AcHICl (R3m, No. 160) / r2SCAN+rVV10 / energy above hull 13 meV/atom / cohesive energy 4.09 eV/atom / density 5.70 g/cm³ / formation energy with spin-orbit coupling -1.849 eV/atom
zirconium oxide (Pnma, No. 62) / r²SCAN / energy above hull 29 meV/atom / cohesive energy 7.50 eV/atom / density 5.98 g/cm³ [expt.: ZrO2 (phase not stated): cohesive energy = 7.573 eV per atom (heats of formation), density = 5.8 g/cm³ (fused material)]
Cs8Sb2Se (Immm, No. 71) / r2SCAN+rVV10 / energy above hull 14 meV/atom / cohesive energy 2.09 eV/atom / density 4.39 g/cm³ / formation energy with spin-orbit coupling -0.768 eV/atom
CsTh2(PO4)3 (C2/c, No. 15) / r²SCAN / energy above hull 0.0 meV/atom / cohesive energy 6.28 eV/atom / density 5.84 g/cm³ / formation energy with spin-orbit coupling -3.128 eV/atom [expt.: CsTh2(PO4)3 (monoclinic, Cc): density = 6.014 g/cm³ (X-ray diffraction)]
Ra2CeAmO6 (Fm-3m, No. 225) / r²SCAN / energy above hull 16 meV/atom / cohesive energy 5.80 eV/atom / density 8.76 g/cm³ / formation energy with spin-orbit coupling -3.224 eV/atom
Rb3LiPa2Te6 (C2/m) / r2SCAN+rVV10 / energy above hull 15 meV/atom / cohesive energy 3.96 eV/atom / density 5.49 g/cm³ / formation energy with spin-orbit coupling -1.222 eV/atom
Sr8Sb5At (I-4) / r2SCAN+rVV10 / energy above hull 0.0 meV/atom / density 5.02 g/cm³ / formation energy with spin-orbit coupling -1.335 eV/atom
Li2BiSbSe4 (P2/m, No. 10) / r²SCAN / energy above hull 11 meV/atom / cohesive energy 3.02 eV/atom / density 5.76 g/cm³ / formation energy with spin-orbit coupling -0.716 eV/atom